DFT results

When tetragonal Al₅RuNbTi (P4/mmm, No. 123) is calculated with PBEsol+SOC, the unit cell volume (8 atoms) is 121.3 Å³ and the volume per atom is 15.16 Å³. We ran PET-OMAD-S+D3(BJ) (machine-learned potential) on monoclinic ZrO2 (P21/c) and found that its unit cell volume (Z = 4) is 135.6 Å³. When orthorhombic CrTiH (Amm2, No. 38) is calculated with PET-OMat-S (machine-learned potential), the unit cell volume (6 atoms) is 60.31 Å³ and the volume per atom is 10.05 Å³. We ran PBEsol on monoclinic Sb₃AlNAs₃ (Cm, No. 8) and found that its unit cell volume (16 atoms) is 384.3 Å³ and its volume per atom is 24.02 Å³. We ran r2SCAN on hexagonal Sn₃Pd₂NiLa₃ (P6̄2m, No. 189) and found that its unit cell volume (Z = 1) is 210.6 Å³. We ran PBE on CuAu-ordered Ga₂PAs and found that its unit cell volume is 90.37 Å³ and its number of atoms in the cell is 4. When CsLa2AgHgTe5 (P21/c) is calculated with r2SCAN, the unit cell volume (Z = 4) is 1497 Å³ and the volume per atom is 37.43 Å³. When rhombohedral Au₄CaP₂ (R3̄m, No. 166) is calculated with AM05, the unit cell volume (hexagonal axes, Z = 3) is 381.8 Å³.